Computed values

## Hf₃Zr₂N₅ (space group Immm, no. 71)
PET-OMAD-S (machine-learned potential) results
volume of the conventional unit cell (20 atoms): 230.6 Å³

## Nb₈Cr (space group I4/mmm, no. 139)
r2SCAN+rVV10 results
volume of the conventional unit cell: 308.8 Å³
number of atoms in the cell: 18

## CoAl₅ (space group P-3m1, no. 164)
MACE-MPA-0 (machine-learned potential) results
volume of the conventional unit cell (6 atoms): 89.74 Å³
volume per atom: 14.96 Å³

## Ca₃RhZn₃ (space group C2/m, no. 12)
DFT (r2SCAN) results
volume of the conventional unit cell (28 atoms): 655.8 Å³

## BaCrSTe (space group Pmm2, no. 25)
DFT (PBEsol) results
volume of the conventional unit cell: 222.2 Å³
number of formula units Z: 2

## BaScCuSe₃ (space group Cmcm, no. 63)
PET-MAD-S 1.6 (machine-learned potential) results
volume of the conventional unit cell: 580.2 Å³
number of formula units Z: 4

## Y2CoGeO6 (space group P21/c)
r2SCAN+U results
volume of the conventional unit cell: 221.6 Å³
number of atoms in the cell: 20

## SrCa₃Te₂S₂ (space group Cmmm, no. 65)
DFT (PBEsol) results
volume of the conventional unit cell: 449.4 Å³
number of formula units Z: 2

## MnRu₂Bi (space group Fm-3m, no. 225)
DFT (PBEsol) results
volume of the conventional unit cell: 248.1 Å³
number of atoms in the cell: 16
volume per atom: 15.51 Å³

## YAl₃P₂N₂ (space group Cm, no. 8)
DFT (PBEsol) results
volume of the conventional unit cell: 260.0 Å³
number of atoms in the cell: 16

## tantala (space group Pmmn, no. 59)
DFT (r2SCAN) results
volume of the conventional unit cell: 193.3 Å³
number of formula units Z: 2

## Fe₃Co₃Ni₄ (space group P3m1, no. 156)
MACE-MPA-0 (machine-learned potential) results
volume of the conventional unit cell (Z = 1): 113.0 Å³

## NiAs-type nickel(II) telluride
MACE-MPA-0 (machine-learned potential) results
volume of the conventional unit cell: 74.96 Å³
number of formula units Z: 2

## w-aluminum nitride
vdW-DF2 results
volume of the conventional unit cell: 43.72 Å³
number of atoms in the cell: 4

## Ti₃As₂Te₂ (space group R-3m, no. 166)
rev-vdW-DF2 results
volume of the conventional unit cell (hexagonal axes, 21 atoms): 445.2 Å³

## Sr₄LaSe₅ (space group I4/mmm, no. 139)
DFT (r2SCAN) results
volume of the conventional unit cell (20 atoms): 603.8 Å³